Ba10Bi4O3 in I4/mmm, No. 139 | r2SCAN+rVV10 | reflectivity for light of wavelength 450 nm: 35 % | reflectivity for light of wavelength 550 nm: 32 % | reflectivity for light of wavelength 633 nm: 28 % | reflectivity for light of wavelength 650 nm: 27 %
ordered V2In0.5Ga0.5C in P-6m2, No. 187 | r2SCAN | reflectivity for light of wavelength 450 nm: 54 % | reflectivity for light of wavelength 550 nm: 53 % | reflectivity for light of wavelength 633 nm: 53 % | reflectivity for light of wavelength 650 nm: 53 %